DFT results

With DFT (r2SCAN), we obtain for Hf4CoC2 [Cmcm] a sizes of spin moments (with spin-orbit coupling, Co) of 0.67 μB.
Calculations on Ag2 Ni2 O6 Sb1 [C2/m, no. 12] with r2SCAN+U yield a sizes of spin moments (with spin-orbit coupling, Ni) of 1.53 μB.
With DFT (r2SCAN), we obtain for CsAmNb2O7 [Pmc21] a sizes of spin moments (with spin-orbit coupling, Am) of 5.22 μB and a net spin moment (with spin-orbit coupling) of 5.83 μB per formula unit.
With DFT (r2SCAN), we obtain for Mg14NbSb [Amm2] a sizes of spin moments (with spin-orbit coupling, Nb) of 1.57 μB.
Calculations on Cm(CO3)2 [Cc, no. 9] with DFT (r2SCAN) yield a sizes of spin moments (with spin-orbit coupling, Cm) of 6.14 μB and a net spin moment (with spin-orbit coupling) of 5.83 μB per formula unit.
With DFT (r2SCAN), we obtain for Ca4 H10 Pu1 [R-3m, no. 166] a sizes of spin moments (with spin-orbit coupling, Pu) of 4.28 μB and a net spin moment (with spin-orbit coupling) of 5.77 μB per formula unit.
Calculations on Cs2 O6 Pu1 Rb3 [C2/m, no. 12] with DFT (r2SCAN) yield a sizes of spin moments (with spin-orbit coupling, Pu) of 1.11 μB and a net spin moment (with spin-orbit coupling) of 0.96 μB per formula unit.
Calculations on Cr2 Ir2 Ni5 [P-1, no. 2] with DFT (r2SCAN) yield a sizes of spin moments (with spin-orbit coupling, Cr) of 2.45 μB and a sizes of spin moments (with spin-orbit coupling, Ir) of 0.41 μB.
With r2SCAN+rVV10, we obtain for Cl6 Cs2 K1 Pu1 [P21/c, no. 14] a sizes of spin moments (with spin-orbit coupling, Pu) of 4.53 μB.
With DFT (r2SCAN), we obtain for Ac1 B2 Co1 Fe1 [I-4m2, no. 119] a sizes of spin moments (with spin-orbit coupling, Fe) of 0.58 μB, a sizes of spin moments (with spin-orbit coupling, Co) of 0.34 μB and a net spin moment (with spin-orbit coupling) of 0.14 μB per formula unit.
Calculations on Ba1 Gd1 O6 Sb1 Sr1 [P-1, no. 2] with DFT (r2SCAN) yield a sizes of spin moments (with spin-orbit coupling, Gd) of 6.80 μB.
Calculations on Ca2NiIr4P3 [P-4m2] with DFT (r2SCAN) yield a sizes of spin moments (with spin-orbit coupling, Ni) of 0.55 μB.
Calculations on RbMnPu2Se4 [Cmcm] with r2SCAN+rVV10 yield a sizes of spin moments (with spin-orbit coupling, Mn) of 4.06 μB, a sizes of spin moments (with spin-orbit coupling, Pu) of 4.81 μB and a net spin moment (with spin-orbit coupling) of 5.71 μB per formula unit.
Calculations on Am2 Fr2 K1 O14 Si4 [Cmmm, no. 65] with DFT (r2SCAN) yield a sizes of spin moments (with spin-orbit coupling, Am) of 4.03 μB and a net spin moment (with spin-orbit coupling) of 8.66 μB per formula unit.
With r2SCAN+U, we obtain for NaUF5·H2O [P21/c, no. 14] a sizes of spin moments (with spin-orbit coupling, U) of 1.57 μB.
With DFT (r2SCAN), we obtain for Be1 Co1 Np1 P2 [I-4m2, no. 119] a sizes of spin moments (with spin-orbit coupling, Np) of 3.25 μB and a net spin moment (with spin-orbit coupling) of 3.40 μB per formula unit.
Calculations on C4 Fe3 O12 Pb1 [C2, no. 5] with r2SCAN+U yield a sizes of spin moments (with spin-orbit coupling, Fe) of 3.46 μB and a net spin moment (with spin-orbit coupling) of 4.00 μB per formula unit.
Calculations on Na5 Np1 O4 [C2/m, no. 12] with r2SCAN+U yield a sizes of spin moments (with spin-orbit coupling, Np) of 2.41 μB.
With r2SCAN+rVV10, we obtain for K2 Pb1 Pu1 Se4 [P2/m, no. 10] a sizes of spin moments (with spin-orbit coupling, Pu) of 4.03 μB.
Calculations on Cu5 O18 Te3 Zn4 [C2/c, no. 15] with r2SCAN+U yield a sizes of spin moments (with spin-orbit coupling, Cu) of 0.71 μB.
Calculations on Cu4 Ni1 Pt5 [P4/mmm, no. 123] with DFT (r2SCAN) yield a sizes of spin moments (with spin-orbit coupling, Ni) of 1.04 μB and a net spin moment (with spin-orbit coupling) of 1.67 μB per formula unit.
Calculations on CmMnSbO [P4/nmm, no. 129] with DFT (r2SCAN) yield a sizes of spin moments (with spin-orbit coupling, Cm) of 6.20 μB and a sizes of spin moments (with spin-orbit coupling, Mn) of 4.01 μB.
Calculations on Li3CmI6 [C2, no. 5] with r2SCAN+rVV10 yield a sizes of spin moments (with spin-orbit coupling, Cm) of 6.66 μB and a net spin moment (with spin-orbit coupling) of 6.84 μB per formula unit.
With DFT (r2SCAN), we obtain for Ca1 Np3 O12 Rb4 [Im-3m, no. 229] a sizes of spin moments (with spin-orbit coupling, Np) of 0.90 μB.
With r2SCAN+rVV10, we obtain for NiMnFeTe3 [P21/m] a sizes of spin moments (with spin-orbit coupling, Ni) of 0.38 μB, a sizes of spin moments (with spin-orbit coupling, Mn) of 3.90 μB and a sizes of spin moments (with spin-orbit coupling, Fe) of 3.06 μB.
Calculations on O4 Pu1 Th1 [R-3m, no. 166] with r2SCAN+U yield a sizes of spin moments (with spin-orbit coupling, Pu) of 3.52 μB and a net spin moment (with spin-orbit coupling) of 3.86 μB per formula unit.
With r2SCAN+U, we obtain for Nb1 O5 U1 [P2221, no. 17] a sizes of spin moments (with spin-orbit coupling, U) of 0.81 μB.
With r2SCAN+U+rVV10, we obtain for Br5 Mg1 Mn1 Tl1 [C2/c, no. 15] a sizes of spin moments (with spin-orbit coupling, Mn) of 4.42 μB.
With DFT (r2SCAN), we obtain for Ge1 Ni1 Pt6 [Fmmm, no. 69] a sizes of spin moments (with spin-orbit coupling, Ni) of 0.73 μB, a sizes of spin moments (with spin-orbit coupling, Pt) of 0.11 μB and a net spin moment (with spin-orbit coupling) of 1.30 μB per formula unit.
With r2SCAN+U+rVV10, we obtain for Br6 Cl2 Mn1 Sn3 [C2/m, no. 12] a sizes of spin moments (with spin-orbit coupling, Mn) of 4.56 μB.
Calculations on Cl5 Os1 Tl1 [P-1, no. 2] with r2SCAN+rVV10 yield a sizes of spin moments (with spin-orbit coupling, Os) of 1.06 μB.
Calculations on In1 Mn1 Ta6 [Pm-3, no. 200] with DFT (r2SCAN) yield a sizes of spin moments (with spin-orbit coupling, Ta) of 0.21 μB, a sizes of spin moments (with spin-orbit coupling, Mn) of 3.21 μB and a net spin moment (with spin-orbit coupling) of 0.72 μB per formula unit.